K3OsH7 in Fmm2, 189Os Mössbauer spectrum by r²SCAN → isomer shift against a source of ¹⁸⁹Ir (Os) 0.10 mm/s
Cu2Sc2Ge4O13 in P21/m by r²SCAN+U → mean spins with what they induce (Cu) 1 μB